Calculated properties

formula	symmetry	system	method	result
ABW-type AlRbSiO4	-	absolute temperature 300 K	r2SCAN meta-GGA	isochoric heat capacity 1.84 MJ/(m³ K)
Li4CaCu3F12	Im-3	-	r2SCAN+U	energy above hull 9 meV/atom; density 4.11 g/cm³
calcium ferrite-type CaAl2O4	Pnma	(111) surface	r2SCAN meta-GGA	surface energy 1.66 J/m²
MnCu6Ge2	C2/m	-	r2SCAN meta-GGA	mean Bader basin volume (Mn) 11.0 Å³; mean Bader basin volume (Cu) 12.3 Å³; mean Bader basin volume (Ge) 16.3 Å³
Pt5Pd2Sc5	C2/m	-	r2SCAN meta-GGA	unscreened plasma energy of free electrons 3.82 eV; least unscreened plasma energy over polarisations 3.38 eV; lowest plasmon 11.53 eV; plasmonic quality −ε1/ε2 at 633 nm 0.44; sunlight absorbed by an opaque piece 39 %; daylight through a 10 nm film 38 %
GaZnCuBa	R3m	-	r2SCAN meta-GGA	plasma frequency 4.47 eV; rms Fermi velocity 5.78 ×10⁵ m/s; resistivity times mean free path 16.8 ×10⁻¹⁶ Ω m²; lowest plasma frequency 3.01 eV; highest plasma frequency 5.04 eV; resistivity times mean free path along best axis 14.5 ×10⁻¹⁶ Ω m²
Sm3SbO3	C2/m	-	r2SCAN meta-GGA	distance to the next valence band 0.04 eV
Y4C7	P21/c	at 300 K	r2SCAN meta-GGA	median free path (heat carriers) 45 nm; median speed (heat carriers) 3.2 km/s; median lifetime (heat carriers) 14 ps
GaFeDy3S7	P63	-	r2SCAN and HSE06	largest shear thickness coupling k2 3.6 %; largest clamped film e31f 0.50 C/m²; largest harvesting figure 1.8 GPa
Bi2PtTe	Pnma	-	r2SCAN+rVV10	states at the Fermi level 0.25 per eV per atom
BeHgTe2	I-42d	(102) surface, top layer Te, then Hg2Be2Te2	r2SCAN+rVV10	tensile surface stress averaged over directions 0.3 N/m
V2EuO6	C2/m	-	r2SCAN meta-GGA	magnetic moment 0.78 μB per atom
Au8GeSb2	C2/m	-	r2SCAN meta-GGA	volume 20.1 Å³ per atom
zinc monoselenide	-	Ru_Zn defect, in the growth limit that most favours this defect	r2SCAN with HSE06 band edges	formation energy with Fermi level at valence band top (charge +2) 0.88 eV; formation energy with Fermi level at valence band top (charge +1) 1.37 eV; formation energy with Fermi level at valence band top (charge 0) 2.48 eV; formation energy with Fermi level at valence band top (charge -1) 4.21 eV
yellow-phase caesium lead triiodide	-	-	HSE06, corrected for spin-orbit coupling	calculated band gap 2.55 eV
RbAg(HF2)2	I222	-	r2SCAN meta-GGA	electrons per atom (filled shells, Rb 4p) 6.0; band centre from the valence band top (filled shells, Rb 4p) -8.51 eV; electrons per atom (filled shells, Ag 4d) 10; band centre from the valence band top (filled shells, Ag 4d) -0.90 eV; electrons per atom (filled shells, H 1s) 0.3; band centre from the valence band top (filled shells, H 1s) -7.12 eV